Simulation summary

Ti2NbMo2 [R-3m]
functional: revTPSS
E_form: -0.10 eV per atom

Bi4AuPd3Ba2 [P-4m2, no. 115]
functional: r2SCAN+rVV10
DOS at EF: 0.46 per eV per atom